Simulation summary

crystal & symmetry & theory & result \\
\hline
Au$_2$MnCuO$_6$ & C2/c & r2SCAN+U & occupation n_3d per Cu atom 9.2; mean energy of the filled copper 3d states measured from the valence band edge -3.44 eV; occupation n_3d per Mn atom 4.8; mean energy of the filled manganese 3d states measured from the valence band edge -4.95 eV; occupation n_5d per Au atom 8.8; mean energy of the filled gold 5d states measured from the valence band edge -4.32 eV \\
PuCsSiS$_4$ & P$\bar{1}$ & r2SCAN+rVV10 & electron effective mass 9.40 m_0 \\
La$_3$Sr$_3$P$_3$TeSe$_2$ & Cm & r2SCAN & average volume per atom 30.6 Å^3/atom \\
MoEuSr$_2$O$_6$ & C2/m & r2SCAN & m(Eu) 6.29 μ_B; m(Mo) 0.30 μ_B \\